First-principles data

compound, space group, case, method, remark, result
Al3Hf2Ge3, "P-4m2, #115", -, r2SCAN, -, average Bader volume per Hf atom 15.0 Å^3; average Bader volume per Al atom 13.4 Å^3; average Bader volume per Ge atom 22.0 Å^3
Cu5Cs2Se4, "Cmcm, #63", -, HSE06, -, calculated energy gap 0.00 eV
EuCmV2O8, "I-4m2, #119", -, r2SCAN, -, mean atomic volume 14.1 A^3/atom
SnGe2O6, "C2/c, #15", "(110) surface plane, O-terminated, with O and Sn beneath", r2SCAN, -, E_surf 0.94 J/m^2
Pb2HgO2Cl2, C2/m, electrons, HSE06+SOC, -, thermopower at 300 K for a doping level of 1e+18 cm⁻³ -419 μV/K; thermopower at 300 K for a doping level of 1e+19 cm⁻³ -228 μV/K; thermopower at 300 K for a doping level of 1e+20 cm⁻³ -91 μV/K; thermopower at 300 K for a doping level of 1e+21 cm⁻³ -41 μV/K
Mo3Nb2S7Se3, -, "point defect V_S^0 (site 6 of 7) in a sheet, 30 atoms/cell", HSE06, -, calculated largest spacing between adjacent energy levels near the Fermi level 0.790 eV; calculated HOMO-LUMO gap 0.193 eV
Ti5La4O2S12, "Amm2, #38", -, r²SCAN shifted to the HSE06 gap, -, "n (E ∥ a, λ = 589 nm) 2.85; refractive index nb at 589 nm 2.76; refractive index along the c axis at 589 nm 2.70"
fergusonite LaNbO4, C2/c, Ti on Nb's site, r²SCAN with HSE06 band edges, -, ZPL position for electron capture by a center of charge 0 4.35 eV; reorganization energy for electron capture by the q = 0 defect 1.17 eV; mean phonon energy Eph for capture of an electron by the 0 charge state 48 meV; lower bound on the electron–phonon coupling strength (Huang–Rhys S) for electron capture at defect charge 0 24.4; emission peak energy for radiative electron capture in charge state 0 3.18 eV
SnBeAsP, "I2_12_12_1, #24", "point defect C_As, defect formation energy minimized over growth conditions", r²SCAN with HSE06 band edges, -, "formation energy (charge 0, Fermi level at VBM) 2.78 eV; formation energy (charge -1, Fermi level at VBM) 2.81 eV"
AlNbO4 (aluminum orthoniobate), "P2/c, #13", n-type carriers, HSE06+SOC, -, highest power factor normalised by the relaxation time at 300 K 12 ×10¹⁰ W/(m K² s); highest power factor normalised by the relaxation time at 600 K 32 ×10¹⁰ W/(m K² s); highest power factor normalised by the relaxation time at 900 K 40 ×10¹⁰ W/(m K² s)
Ca3AgGa2, P4/mmm, -, r2SCAN, -, "L* 84; CIELAB a* (+ red, − green) 1; b* coordinate in CIELAB colour space 14; C* (CIELAB color) 14"
Mg2HgCdS4, I-42m, "Hg on Cd's site, in the growth that favours it most", r²SCAN with HSE06 band edges, -, defect formation energy E^f for a mid-gap Fermi level 0.08 eV
SnHfS3Se, "P-1, #2", "point defect P_Se, substituted fraction x = 1/4", r²SCAN+D3(BJ), -, energy of substitution 2.39 eV
CuSrO2, "P6/mmm, #191", -, r²SCAN+U, -, formation enthalpy -1.66 eV atom⁻¹
HfZrO, P21/c, -, "phonons alone in r²SCAN, at 300 K", -, electron mean free path λ at 300 K (r2SCAN) 7.3 nm
BaAgS2, P4/mmm, -, r²SCAN+rVV10, -, wavelength at the reflectance minimum 460 nm; R_min at the reflectivity dip 10 %
β-silver gallate, -, -, r2SCAN, signs depend on the cell's orientation, electro-optic coefficient r33 16.3 pm/V; electro-optic coefficient r23 -3.69 pm/V; electro-optic coefficient r42 -1.76 pm/V; electro-optic coefficient r13 -0.83 pm/V; electro-optic coefficient r51 0.13 pm/V
Cu2ZnSiSe4, Pmn21, -, r²SCAN+rVV10, -, formation enthalpy -0.48 eV atom⁻¹
1T-titanium(IV) selenide, "P-3m1, #164", -, r²SCAN+rVV10, -, interlayer slip barrier per unit area 3.04 meV/Å²; sliding energy barrier (higher value if there are two interlayer gaps) 3.04 meV/Å²
BiYSe3, "R3m, #160", -, HSE06 with spin-orbit coupling, -, calculated energy gap 0.71 eV
CaPtAg, Cmcm, -, r2SCAN, -, free-carrier plasma energy without interband screening 5.42 eV; minimum unscreened plasma energy over polarizations 3.96 eV; lowest-energy plasmon 8.02 eV; −ε1/ε2 at 633 nm 0.28; solar-weighted absorptance of an optically thick sample 41 %; VLT (10 nm film) 39 %
MnGa2S4 (manganese gallium sulfide), "I-4, #82", "biaxial ε∥ = -1.5%, (001) plane", SevenNet-0 (machine-learned potential), -, lowest ω_opt(Γ) (< 0 if imaginary) 90.87 cm⁻¹
CaMg2Au, Cmcm, -, r2SCAN, -, maximum phonon energy 32 meV
LaHfP2, R-3m, -, r2SCAN, "metallic, and in good metals electrons carry most of the heat", electronic heat conductivity λe at 300 K by the Wiedemann–Franz–Lorenz law 39 W/m-K; Pugh's ratio B/G 1.62; longitudinal elastic wave velocity (vl) 5.26 km/s; speed of sound (transverse waves) 3.06 km/s; mean sound speed 3.39 km/s; θ_Debye 360 K; minimum phonon thermal conductivity 0.80 W/m-K
CdHgTe2, "Pbam, #55", (110) surface plane, r²SCAN+rVV10, -, E_surf 0.32 J/m^2
Y3SbO7, "P-1, #2", calculated at 300 K, r2SCAN, -, lattice thermal conductivity 4.4 W/m-K; phonon thermal conductivity of the isotopically pure crystal 4.4 W/m-K; lattice thermal conductivity at a grain size of 100 nm 2.9 W/m-K; phonon thermal diffusivity Dph 1.8 mm²/s; volumetric specific heat at constant volume 2.43 MJ/(m³ K); heat-capacity-weighted relative anharmonic linewidth (% of phonon frequency) 2.5
Th3N4 (0001)/CuInS2 (101), -, -, r²SCAN+rVV10, -, interface separation energy 0.894 J/m^2; shortest interatomic distance across the interface 2.15 Å; interface dipole potential step ΔV -1.15 eV
ZnHgTe2, "P-4m2, #115", point defect Te_Hg, r²SCAN+rVV10 with HSE06 band edges, -, ZPL position for electron capture by a center of charge +1 0.71 eV; reorganization energy for electron capture by the q = +1 defect 0.40 eV; mean phonon energy Eph for capture of an electron by the +1 charge state 13 meV; classical energy barrier to non-radiative electron capture by the defect in charge state +1 0.06 eV
AlTaO4 (aluminum orthotantalate), "Pbcn, #60", "Al_Ta + Ta_Al antisite pair, charge: 0", r2SCAN, -, antisite pair formation energy (nearby sites) 2.09 eV
Bi2RuLa5, "Pnma, #62", -, r²SCAN+rVV10, -, electric field gradient Vzz at Ru -8.64 ×10²¹ V/m²; Ru quadrupolar asymmetry parameter ηQ 0.20; absolute value of eQV_zz/h at the ruthenium nucleus 96.1 MHz; maximum ruthenium nuclear quadrupole resonance (NQR) frequency 28.6 MHz; electric field gradient Vzz at Bi -12.5 ×10²¹ V/m²; Bi quadrupolar asymmetry parameter ηQ 0.45
FeHfSi2, "Immm, #71", "(001) surface plane, Si-terminated, with Si and 4 Fe beneath", r2SCAN, -, electron work function 4.83 eV
R-3m As(0001) on I-42d AgGaS2(110), -, -, r²SCAN+rVV10, -, shortest interatomic distance across the interface 2.83 Å; interface dipole potential step ΔV -0.61 eV